Computed values

| Crystal | Symmetry | Theory | Remark | Result |
|---|---|---|---|---|
| CdBi₄S₇ | Cm | r²SCAN+rVV10 | - | energy above hull (E_hull) 15 meV/atom; crystal binding energy relative to isolated atoms 3.25 eV atom⁻¹; theoretical density 6.50 g/cm³; SOC-corrected formation energy -0.387 eV atom⁻¹ |
| HgRbAsSe₃ | P2₁/m | r²SCAN+rVV10 | - | energy above hull (E_hull) 43 meV/atom; crystal binding energy relative to isolated atoms 2.64 eV atom⁻¹; theoretical density 5.87 g/cm³; SOC-corrected formation energy -0.523 eV atom⁻¹ |
| ZnAgPuAs₂ | P3m1 | DFT-r2SCAN | - | energy above hull (E_hull) 23 meV/atom; crystal binding energy relative to isolated atoms 3.31 eV atom⁻¹; theoretical density 8.69 g/cm³; SOC-corrected formation energy -0.631 eV atom⁻¹ |
| FeCs₃F₆ | Fm3̄m | r²SCAN+U | - | energy above hull (E_hull) 6 meV/atom; theoretical density 4.44 g/cm³ |
| Si₃H | R3̄m | r²SCAN+rVV10 | - | energy above hull (E_hull) 37 meV/atom; crystal binding energy relative to isolated atoms 4.16 eV atom⁻¹; theoretical density 1.98 g/cm³ |
| CsNaSiS3 | P-1 | r²SCAN+rVV10 | - | energy above hull (E_hull) 13 meV/atom; crystal binding energy relative to isolated atoms 3.92 eV atom⁻¹; theoretical density 2.84 g/cm³ |
| Ti₅Mn₃Y₃Ca₅O₂₄ | P1 | r²SCAN+U | - | energy above hull (E_hull) 15 meV/atom; theoretical density 4.64 g/cm³ |
| VRb₃Se₄ | I4̄3m | r²SCAN+rVV10 | - | energy above hull (E_hull) 66 meV/atom; crystal binding energy relative to isolated atoms 3.49 eV atom⁻¹; theoretical density 3.84 g/cm³ |
| Ba₃Si₂As₄ | C2/c | r²SCAN+rVV10 | - | energy above hull (E_hull) 0.0 meV/atom; crystal binding energy relative to isolated atoms 4.17 eV atom⁻¹; theoretical density 4.69 g/cm³ |
| Cu₃Ag₅HP₄O₁₆ | C2/c | DFT-r2SCAN | - | energy above hull (E_hull) 7 meV/atom; crystal binding energy relative to isolated atoms 4.47 eV atom⁻¹; theoretical density 5.36 g/cm³ |
| Ca₅Ge₂N₆ | C2/c | DFT-r2SCAN | - | energy above hull (E_hull) 14 meV/atom; crystal binding energy relative to isolated atoms 4.53 eV atom⁻¹; theoretical density 3.65 g/cm³ |
| VMg₃₀BiO₃₂ | P4/mmm | r²SCAN+U | - | energy above hull (E_hull) 117 meV/atom; theoretical density 4.01 g/cm³; SOC-corrected formation energy -2.860 eV atom⁻¹ |
| LuSc2N3 | P-3m1 | DFT-r2SCAN | - | energy above hull (E_hull) 20 meV/atom; crystal binding energy relative to isolated atoms 6.58 eV atom⁻¹; theoretical density 7.07 g/cm³ |
| alpha-VBiPb₂O₆ | - | r²SCAN+rVV10 | - | energy above hull (E_hull) 0.0 meV/atom; crystal binding energy relative to isolated atoms 4.92 eV atom⁻¹; theoretical density 7.99 g/cm³; SOC-corrected formation energy -1.739 eV atom⁻¹ |
| Sr3LaP3 | P213 | r²SCAN+rVV10 | - | energy above hull (E_hull) 7 meV/atom; crystal binding energy relative to isolated atoms 4.41 eV atom⁻¹; theoretical density 4.25 g/cm³ |
| BaTeF | C2/m | r²SCAN+rVV10 | - | energy above hull (E_hull) 30 meV/atom; crystal binding energy relative to isolated atoms 4.68 eV atom⁻¹; theoretical density 5.70 g/cm³; SOC-corrected formation energy -2.801 eV atom⁻¹ |
| PuBaS₃ | Pnma | r²SCAN+rVV10 | - | energy above hull (E_hull) 0.0 meV/atom; crystal binding energy relative to isolated atoms 5.15 eV atom⁻¹; theoretical density 5.77 g/cm³; SOC-corrected formation energy -2.132 eV atom⁻¹ |
| Ag₃Rb₂FrP₂ | R3̄m | r²SCAN+rVV10 | - | energy above hull (E_hull) 0.0 meV/atom; theoretical density 5.60 g/cm³; SOC-corrected formation energy -0.396 eV atom⁻¹ |
| MnCuKCl₆ | C2 | r²SCAN+U+rVV10 | - | energy above hull (E_hull) 45 meV/atom; theoretical density 2.65 g/cm³ |
| SnRa₂Te₂S₂ | P2₁/m | r²SCAN+rVV10 | - | energy above hull (E_hull) 0.0 meV/atom; crystal binding energy relative to isolated atoms 4.05 eV atom⁻¹; theoretical density 5.98 g/cm³; SOC-corrected formation energy -1.482 eV atom⁻¹ |
| Sr₅P₃H | P6₃/mcm | r²SCAN+rVV10 | - | energy above hull (E_hull) 0.0 meV/atom; crystal binding energy relative to isolated atoms 3.74 eV atom⁻¹; theoretical density 3.83 g/cm³ |
| C₅H₃Cl₂HgI₂N | C2/c | r²SCAN+rVV10 | - | energy above hull (E_hull) 257 meV/atom; crystal binding energy relative to isolated atoms 4.15 eV atom⁻¹; theoretical density 3.75 g/cm³; SOC-corrected formation energy -0.109 eV atom⁻¹ |
| PaKRb₂I₈ | P1̄ | r²SCAN+rVV10 | - | energy above hull (E_hull) 27 meV/atom; crystal binding energy relative to isolated atoms 3.11 eV atom⁻¹; theoretical density 4.39 g/cm³; SOC-corrected formation energy -1.350 eV atom⁻¹ |
| Pb₃Te₂At₂ | C2/m | r²SCAN+rVV10 | - | energy above hull (E_hull) 28 meV/atom; theoretical density 7.79 g/cm³; SOC-corrected formation energy -0.380 eV atom⁻¹ |
| Rb3Pm2ScTe6 | C2/m | r²SCAN+rVV10 | 4f levels left out | energy above hull (E_hull) 11 meV/atom; theoretical density 5.10 g/cm³ |
| MnBa₂As₂ | Ibam | r²SCAN+rVV10 | - | energy above hull (E_hull) 0.0 meV/atom; crystal binding energy relative to isolated atoms 4.00 eV atom⁻¹; theoretical density 5.23 g/cm³ |
| RuLi₅O₅ | C2/m | DFT-r2SCAN | - | energy above hull (E_hull) 5 meV/atom; crystal binding energy relative to isolated atoms 4.43 eV atom⁻¹; theoretical density 3.54 g/cm³ |
| Hg₃KF₇ | C2/m | DFT-r2SCAN | - | energy above hull (E_hull) 29 meV/atom; crystal binding energy relative to isolated atoms 2.60 eV atom⁻¹; theoretical density 7.25 g/cm³; SOC-corrected formation energy -1.825 eV atom⁻¹ |
| Cd2GeSe4 | I-4 | r²SCAN+rVV10 | - | energy above hull (E_hull) 0.0 meV/atom; crystal binding energy relative to isolated atoms 3.06 eV atom⁻¹; theoretical density 5.51 g/cm³ |
| V₂CrFeO₈ | C2/m | r²SCAN+U | - | energy above hull (E_hull) 15 meV/atom; theoretical density 3.91 g/cm³ |
| Sr2ZnGe2O7 | P-421m | DFT-r2SCAN | - | energy above hull (E_hull) 0.0 meV/atom; crystal binding energy relative to isolated atoms 5.12 eV atom⁻¹; theoretical density 4.67 g/cm³ |
| Na2Sn2S3 | Cm | r²SCAN+rVV10 | - | energy above hull (E_hull) 10 meV/atom; crystal binding energy relative to isolated atoms 3.53 eV atom⁻¹; theoretical density 3.56 g/cm³; SOC-corrected formation energy -0.888 eV atom⁻¹ |